First-principles data

r2SCAN predicts that rhombohedral Al₂PSb (No. 160) (biaxially strained by -4.5% in the (10-10) plane) has a lattice constant c of 19.36 Å, a density of 3.685 g/cm³, a mean distance to the nearest neighbour of 2.396 Å, a shortest distance from P to its first shell of neighbours of 2.313 Å, a longest distance from P to its first shell of neighbours of 2.476 Å and a strain normal to the (10-10) plane of 3.167 %.
r2SCAN gives tetragonal Al₄Au₃La₂Ge (No. 115) (-1% uniaxial deformation along [100]) a lattice constant c of 10.44 Å, a density of 8.454 g/cm³, a mean distance to the nearest neighbour of 2.714 Å, a shortest distance from Au to its first shell of neighbours of 2.502 Å, a longest distance from Au to its first shell of neighbours of 2.615 Å and a mean transverse strain of 0.323 %.
HSE06 gives rhombohedral PbZnF₆ (No. 148) (+1% uniaxial deformation along [1-100]) a lattice constant c of 14.14 Å, a density of 5.260 g/cm³, a mean distance to the nearest neighbour of 2.035 Å, a shortest distance from Pb to its first shell of neighbours of 2.064 Å, a longest distance from Pb to its first shell of neighbours of 2.064 Å and a mean transverse strain of -0.044 %. In experiments on unstrained PbZnF6 (LiSbF6 type, R-3), a = 5.21, c = 14.15 Å (298 K).